Y2PS (C2/m, No. 12) by r²SCAN -> volume of the unit cell (Z = 2) 176.7 Å³, volume per atom 22.08 Å³
KSb (P2_1/c, No. 14) by r2SCAN+rVV10 -> volume of the unit cell 599.5 Å³, number of atoms in the cell 16